SnAs [Pm-3m, no. 221] was studied in r2SCAN meta-GGA, where its net magnetic moment equals 0.00 μB per formula unit.

Within r²SCAN+rVV10, Ta3NbB4S2 [P3m1, no. 156] is found to have a total spin moment of 0.00 μB per formula unit.

PtNi5 [P-3m1] was studied in r2SCAN meta-GGA (remark: another spin order may be lower), where its magnetic moment equals 4.11 μB per formula unit.

Within DFT (PBEsol), Co2ZrWO8 [Amm2] (remark: not the ground state) is found to have a magnetic moment per formula unit of 7.97 μB.

MgGa4GeP6 [C222, no. 21] was studied in r2SCAN meta-GGA, where its net moment equals 0.00 μB/formula unit.

Within LAK, BaPbRu2O6 [I-42m, no. 121] (remark: another spin order may be lower) is found to have a total spin moment of 4.04 μB/formula unit.

Within rev-vdW-DF2, NaYbP2S6 [P-1, no. 2] is found to have a net moment per formula unit of 0.94 μB.

Within r²SCAN+U+rVV10, Cu5TaO6 [C2/m] is found to have a magnetic moment of 0.00 μB per formula unit.

Ir2CoGa [P4/mmm] was studied in r2SCAN meta-GGA (remark: not the ground state), where its magnetic moment equals 3.21 μB per formula unit.

Within PBE+U, Sr4MnWO8 [Cmmm, no. 65] is found to have a total magnetic moment of 0.00 μB/formula unit.

Within vdW-DF-cx, Cs2Hg [R-3m, no. 166] is found to have a net magnetic moment of 0.00 μB per formula unit.

HoTiGe [P4/nmm] was studied in PBEsol+U, where its total magnetic moment equals 3.74 μB/formula unit.